Formula & Symmetry & Case & Method & Electronic heat capacity coefficient [mJ/(mol K²)] \\
\hline
Sc3Pd2Al3Si & P-62m & - & PBEsol+DMFT & 7.218 \\
MoIrPt8 & P4/m & - & PBEsol+DMFT & 22.04 \\
NbSn2PtS8 & P2/m & - & PBEsol+DMFT & 15.60 \\
PtNi7 & P-6m2 & under uniaxial strain of +0.5% in the [11-20] direction & PBEsol+DMFT & 137.44 \\
A15 trimolybdenum silicide (Mo3Si) & Pm-3n & - & PBEsol+DMFT & 5.176 \\
Ru2Si & Fm-3m & - & PBEsol+DMFT & 9.513 \\
Zr2Rh2Ag & P4/mbm & - & PBEsol+DMFT & 8.495 \\
Nb3HfCN3 & I4mm & - & PBEsol+DMFT & 9.568 \\
TiAl2 & Cmmm & - & PBEsol+DMFT & 3.165 \\
NbSnS2Se2 & C2/m & - & PBEsol+DMFT & 7.902 \\
Hf3Pd2In3 & P-62m & (10-10) surface, 6.4 Å film & PBEsol+DMFT & 13.312 \\
Co3NP & Cmcm & - & PBEsol+DMFT & 5.025 \\